Calculated properties

PBE+D3(BJ) run on HgZnS2 (space group R3m), +2% biaxial strain in the (0001) plane finished: strain energy = 4.996 meV atom⁻¹, average in-plane stress (tensile positive) = 1.942 GPa
r2SCAN+rVV10 run on RbCO2N6 (space group P-1) finished: calculated band gap = 3.25 eV
PBE+D3(BJ) run on 1T-TiSe2, 2D sheet, 4 layers finished: cleavage energy = 0.61 J m⁻²
r²SCAN run on rhombohedral CaUO4 finished: average volume per atom = 12.7 Å^3/atom
LDA run on TiS (space group P63/mmc), -0.5% uniaxial strain along [0001] finished: density of states within about 0.2 eV of the Fermi energy = 0.589 states/eV per atom, mean carrier speed at the Fermi energy = 2.902 10⁵ m/s, strain energy = 0.345 meV atom⁻¹, uniaxial stress σ (positive in tension) = -1.338 GPa
GLLB-SC run on cristobalite-like BPO4 finished: average electron effective mass = 0.61 m0
r2SCAN+rVV10 run on AlSiSe (space group R-3m) finished: average volume per atom = 23.4 Å^3/atom
r2SCAN+U run on NaMnO2 (space group R-3) finished: magnetic moment per atom = 0.00 μB/atom
r2SCAN+rVV10 run on GeAsSe (space group R-3m) finished: crystallographic density Dx = 5.47 g/cm³, energy relative to competing phases = 49 meV atom⁻¹, E_coh = 3.43 eV/atom, DOS at the Fermi level = 0.04 per eV per atom [experiment: GeAsSe (Pnna): density = 5.03 g/cm³ (X-ray density, X-ray diffraction)]
r²SCAN run on Heusler LiPd2Ge finished: average volume per atom = 13.7 Å^3/atom
GGA-PBE run on A15 Nb3Os (space group Pm-3n) finished: density of states within about 0.2 eV of the Fermi energy = 0.671 states/eV per atom
rev-vdW-DF2 run on α-Sb2Te3 finished: magnetic moment per atom = 0.00 μB/atom
the Bethe-Salpeter equation (on r2SCAN's bands) run on Rb2HfSe3 (space group Cmcm) finished: first bright exciton's total oscillator strength = 1.01 per nm³, oscillator strength of the first bright exciton along its strongest polarization direction = 3.0 per nm³, lowest singlet exciton binding energy from the Bethe–Salpeter equation = 0.548 eV, energy of the first bright exciton relative to the lowest singlet = 0.000 meV, energy difference ΔE between the first non-dark singlet state and the lowest singlet state = 0.000 meV
r2SCAN+U run on Cs3MnO4 (space group P21/m) (remark: the magnetic order is undecided) finished: magnetic moment per atom = 0.00 μB/atom
r²SCAN run on Ag2MgSnS4 (space group P-42m) finished: crystallographic density Dx = 4.24 g/cm³, E_coh = 3.47 eV/atom
r2SCAN+rVV10 run on RbSrBi (space group Pnma) finished: average volume per atom = 43.2 Å^3/atom